First-principles data

At the r2SCAN meta-GGA level, T2-MgAl2C2 shows a dimensionless Fröhlich parameter α (electrons) of 0.75, an electron Fröhlich polaron binding energy E_pol of 54.9 meV, a Fröhlich coupling constant for holes of 1.09, a binding energy of the large hole polaron of 81.1 meV, a ⟨ħω_LO⟩ of 73 meV and a high-frequency dielectric constant ε∞ used in the polaron model of 7.27.

According to r2SCAN meta-GGA, ZnPtO3 [R-3] has a dimensionless Fröhlich parameter α (electrons) of 1.41, an electron Fröhlich polaron binding energy E_pol of 68.2 meV, a Fröhlich coupling constant for holes of 1.71, a binding energy of the large hole polaron of 81.1 meV, a ⟨ħω_LO⟩ of 47 meV and a high-frequency dielectric constant ε∞ used in the polaron model of 6.67.